{"compound": "Nb2TiSnS8", "space_group": "P-1, no. 2", "method": "r2SCAN", "remark": "doubtful: it includes the strain energy of another functional's geometry", "alloy formation enthalpy from the C2/m parent compounds NbSnS4 and NbTiS4 [meV/atom]": 29.99}